Computed values

When Zr2VNi9 (P4/mmm) is calculated with r2SCAN, the electric field gradient (EFG) V_zz at zirconium nuclei is 0.01 ×10²¹ V/m², the electric field gradient (EFG) V_zz at vanadium nuclei is -1.74 ×10²¹ V/m², the quadrupole asymmetry parameter for vanadium is 0.00, the V NQCC (absolute value) is 2.19 MHz and the frequency of the uppermost V NQR line is 0.468 MHz.

When Rb2MgThTe4 (P2/m) is calculated with r2SCAN+rVV10, the formation enthalpy is -1.32 eV atom⁻¹.

We ran HSE06 on TmMgGa (P-62m) and found that its undoped electrical conductivity over relaxation time at 300 K is 73 ×10¹⁸ per Ω m s, its undoped electrical conductivity over relaxation time at 600 K is 75 ×10¹⁸ per Ω m s and its undoped electrical conductivity over relaxation time at 900 K is 77 ×10¹⁸ per Ω m s.

We ran r2SCAN on CoNi3 (Pmmn) (remark: metallic, and in good metals electrons carry most of the heat) and found that its B/G ratio is 2.59, its longitudinal wave velocity is 6.04 km s⁻¹, its sound velocity v_T (shear mode) is 3.05 km s⁻¹, its average sound speed v_avg is 3.42 km s⁻¹, its characteristic Debye temperature Θ is 464 K and its theoretical minimum κ_L is 1.4 W/(m·K).

When Li2Pb9(P4O13)2(P2O7)2 (P-1) is calculated with r2SCAN, the Pb 6s orbital occupancy per atom is 1.9, the VBM-referenced center of mass of the occupied Pb 6s partial DOS is -4.83 eV, the Pb 6p orbital occupancy per atom is 0.8, the VBM-referenced center of mass of the occupied Pb 6p partial DOS is -3.58 eV, the P 3p orbital occupancy per atom is 1.1 and the VBM-referenced center of mass of the occupied P 3p partial DOS is -5.57 eV.

We ran r2SCAN on chromium heminitride (Pbcn) and found that its average partial charge on chromium by Bader partitioning is 0.83 e and its average partial charge on nitrogen by Bader partitioning is -1.65 e.

We ran r2SCAN on SrAuP (P63/mmc) and found that its wavenumber of the lowest-lying optical phonon at the Brillouin zone centre (negative if imaginary) is 57.49 cm⁻¹.

When Li4MgAl (P3m1) is calculated with r2SCAN+rVV10, the formation enthalpy is -0.08 eV atom⁻¹.